Computed values

Zr5Pt in Cm
functional: DFT (r2SCAN)
reflectance (450 nm): 57 %
reflectance (550 nm): 58 %
reflectance (633 nm): 58 %
reflectance (650 nm): 59 %

YVMnSi2 in I-4m2
functional: DFT (r2SCAN)
reflectance (450 nm): 46 %
reflectance (550 nm): 51 %
reflectance (633 nm): 51 %
reflectance (650 nm): 51 %

SrCu2Ga5 in Immm
functional: DFT (r2SCAN)
reflectance (450 nm): 70 %
reflectance (550 nm): 69 %
reflectance (633 nm): 68 %
reflectance (650 nm): 67 %

DyMo6S8 Chevrel phase
functional: DFT (r2SCAN)
reflectance (450 nm): 40 %
reflectance (550 nm): 46 %
reflectance (633 nm): 46 %
reflectance (650 nm): 45 %

Y2Ir4GaSn3 in P-4m2
functional: DFT (r2SCAN)
reflectance (450 nm): 45 %
reflectance (550 nm): 50 %
reflectance (633 nm): 50 %
reflectance (650 nm): 51 %

tungsten phosphide (WP) in P-6m2
functional: DFT (r2SCAN)
reflectance (450 nm): 41 %
reflectance (550 nm): 43 %
reflectance (633 nm): 47 %
reflectance (650 nm): 47 %

Ta5Nb4Rh2 in C2/m
functional: DFT (r2SCAN)
reflectance (450 nm): 57 %
reflectance (550 nm): 64 %
reflectance (633 nm): 66 %
reflectance (650 nm): 67 %

Nb2Pd9Au in P4/mmm
functional: DFT (r2SCAN)
reflectance (450 nm): 61 %
reflectance (550 nm): 65 %
reflectance (633 nm): 65 %
reflectance (650 nm): 65 %

BaIr4Ga6 in P-6m2
functional: DFT (r2SCAN)
reflectance (450 nm): 55 %
reflectance (550 nm): 61 %
reflectance (633 nm): 64 %
reflectance (650 nm): 64 %

Fe3Ni in I4/mmm
functional: DFT (r2SCAN)
reflectance (450 nm): 59 %
reflectance (550 nm): 59 %
reflectance (633 nm): 62 %
reflectance (650 nm): 61 %

ScHf3Zr4N8 in R-3m
functional: DFT (r2SCAN)
reflectance (450 nm): 76 %
reflectance (550 nm): 90 %
reflectance (633 nm): 93 %
reflectance (650 nm): 93 %

Sc3Cu7Zn2 in R-3m
functional: DFT (r2SCAN)
reflectance (450 nm): 41 %
reflectance (550 nm): 60 %
reflectance (633 nm): 65 %
reflectance (650 nm): 67 %